r2SCAN meta-GGA run on MnAlSi (space group P4/nmm) finished: shear modulus of elasticity = 81.6 GPa, tensile modulus = 204 GPa, ν = 0.25, theoretical density = 4.37 g/cm³, B = 134 GPa, universal elastic anisotropy (A_U) = 0.49
r2SCAN meta-GGA run on Ba2TeO5 (space group C2) finished: electric field gradient V_zz at Ba = -9.54 ×10²¹ V/m², EFG asymmetry (Ba) = 0.31, abs(C_Q) for Ba = 54.4 MHz, highest ν_NQR(Ba) = 27.7 MHz, electric field gradient V_zz at Te = -3.61 ×10²¹ V/m², EFG asymmetry (Te) = 0.80
DFT-LDA run on Hf3Zn (space group P4/mmm) finished: E_f = -0.11 eV atom⁻¹
r2SCAN meta-GGA run on Zr2PdZn3 (space group Fmmm) finished: elastic constant C44 = 73.3 GPa, elastic constant C55 = 32.1 GPa, elastic constant C66 = 33.7 GPa
HSE06 hybrid DFT run on NaAgMoO4 (space group Pnma) finished: calculated smallest direct gap = 3.99 eV, calculated electronic band gap E_g with SOC included = 3.89 eV
r²SCAN+rVV10 run on ScB2(0001) [P6/mmm]/Sr2B2O5(001) [P21/c], coincidence cell 3 finished: smallest cross-interface atomic separation = 1.46 Å, interface dipole Δ = 2.09 eV
DFT (PBEsol) run on CaInAlSe4 (space group I-4) finished: lowest ω_opt(Γ) (< 0 if imaginary) = 64.67 cm-1, average high-frequency dielectric constant = 6.327, long-wavelength index of refraction (isotropic average) = 2.515, n_e − n_o = -0.124
r2SCAN meta-GGA run on magnesium metasilicate (space group P21/c), ε_biax = +2% in the (100) plane finished: a-axis lattice constant = 18.10 Å, b lattice parameter = 8.998 Å, length of lattice vector c = 5.285 Å, theoretical density = 3.098 g/cm³, mean NN distance = 1.697 Å, minimum first-shell coordination distance d_min of Si = 1.591 Å [observed: unstrained MgSiO3 (enstatite, Pbca): density 3190 kg/m³]
mBEEF run on ordered BaCaZn0.5Cd0.5S3 (space group Amm2) finished: m_e* = 0.52 m0
r2SCAN meta-GGA run on VCo2Ni5 (space group Fmm2) finished: total magnetic moment per atom = 0.61 μ_B/atom
HSE06 hybrid DFT run on lanthanum aluminum oxide (space group R-3c), interstitial nitrogen diffusion, rhombohedral, 1- charge state finished: energy barrier for three-dimensional migration = 1.34 eV
r2SCAN meta-GGA run on Sr2Rh3AgSn4 (space group P-4m2) finished: theoretical density = 7.72 g/cm³